DFT results

At the DFT-HSE06 level, lithium trihydrogen selenite (Li(H$_{2}$SeO$_{3}$)(HSeO$_{3}$)) in Pc shows a theoretical band gap of 6.00 eV. When it is measured, the optical gap is 4.9 eV (single crystal, 298 K, approximate value, optical absorption edge). At the DFT-r2SCAN level, SrCoRhAs$_{2}$ in I$\bar{4}$m2 shows a theoretical band gap of 0.00 eV. According to DFT-PBEsol, Y$_{4}$PdAl$_{3}$ in Pmm2 has a theoretical band gap of 0.00 eV. According to DFT-HSE06, defect chalcopyrite ZnGa2S4 in I-4 has a theoretical band gap of 3.54 eV. At the DFT-HSE06 level, ScCu$_{2}$Si(001) in Cmcm (t$_{film}$ = 12.6 Å) shows a theoretical band gap of 0.00 eV. At the r2SCANh level, Te2As2Se in R-3m shows a theoretical band gap of 0.96 eV. When Te2As2Se (amorphous) is measured, the optical gap is 1.2 eV (absorption gap extrapolated to 0 K). At the DFT-HSE06 level, K$_{2}$P$_{2}$S$_{6}$ in Immm shows a theoretical band gap of 2.63 eV. According to DFT-HSE06, RuAsP in P2/m has a theoretical band gap of 0.68 eV. As measured, RuAsP (phase not stated) has a band gap of 0.8 eV. At the mBJ level, ordered Mg$_{0.2}$Zn$_{0.8}$Se$_{0.8}$Te$_{0.2}$ in Imm2 (-3.6% biaxial strain parallel to (001), zero out-of-plane strain) shows a theoretical band gap of 2.61 eV. At the r2SCAN+rVV10 level, Ta$_{6}$W$_{5}$Ru in Immm shows a theoretical band gap of 0.00 eV. At the DFT-HSE06 level, Zr2FePt3Si4 in P-4m2 shows a theoretical band gap of 0.00 eV. According to DFT-r2SCAN, BaW2TeO9 in P21 has a theoretical band gap of 3.68 eV. According to DFT-PBEsol, RuNi$_{2}$Al$_{3}$ in P$\bar{3}$m1 (-0.75% (11$\bar{2}$0) biaxial strain) has a theoretical band gap of 0.00 eV. At the HSE06+D3 level, BeAl$_{2}$SiS$_{6}$ in Cmc2$_{1}$ shows a theoretical band gap of 2.60 eV. At the DFT-HSE06 level, Hf2Au4Cd3 in P-3m1 shows a theoretical band gap of 0.00 eV. At the DFT-HSE06 level, orthorhombic magnesium silicon nitride in Pna2$_{1}$ (+1.6% [001] uniaxial strain, lateral dimensions fixed) shows a theoretical band gap of 5.45 eV. As measured, unstrained MgSiN2 (Pna21) has a band gap of 5.6 eV (X-ray emission and absorption). According to DFT-HSE06, chalcopyrite zinc tin nitride has a theoretical band gap of 1.18 eV. According to DFT-HSE06, Sr$_{6}$CaSn(BO$_{3}$)$_{6}$ in R$\bar{3}$ has a theoretical band gap of 5.88 eV. According to DFT-HSE06, KNF$_{6}$ in R$\bar{3}$m has a theoretical band gap of 4.33 eV. At the DFT-HSE06 level, EuRuGeSi in P2$_{1}$/m shows a theoretical band gap of 0.00 eV. At the DFT-HSE06 level, La5AgSe8 in I-4 shows a theoretical band gap of 2.23 eV. According to DFT-HSE06, the barium scandium tantalum selenide Ba2ScTaSe6 in R-3m has a theoretical band gap of 0.22 eV. At the HLE17 level, MgHg2Se3 in Cm shows a theoretical band gap of 0.84 eV. At the G₀W₀@r2SCAN level, wurtzite ZnS in P63mc (on the r2SCAN structure) shows a theoretical band gap of 3.77 eV. When it is measured, the band gap is 3.91 eV (2H, 2 K, gap at Gamma).